NdMoO4Br (space group P-1), Nd vacancy, site 2i at 0.14 0.13 0.73 by r2SCAN with HSE06 band edges (remark: 4f levels left out) → (-1/+1) charge transition level above the VBM 0.44 eV, (-1/+1) charge transition level below the CBM 2.62 eV, (-2/-1) charge transition level above the VBM 1.41 eV, (-2/-1) charge transition level below the CBM 1.66 eV, (-3/-2) charge transition level above the VBM 1.63 eV, (-3/-2) charge transition level below the CBM 1.44 eV